DFT results

We ran r2SCAN on ordered Hf0.5Ti0.5B2 [P6/mmm] and found that its cell volume per atom is 9.2 Å³ per atom.
We ran GFN1-xTB (tight binding) on ordered Ge0.75Si0.25 [P3m1] and found that its cell volume per atom is 23.6 Å³ per atom.